Q: What does r2SCAN meta-GGA give for LuGe3O6H3 (space group R3m)?
A: The cell volume per atom is 14.5 Å³ per atom.

Task: estimate the TM result for Sc2AsTe (space group R-3m, rhombohedral).
Answer: cell volume per atom 22.4 Å³ per atom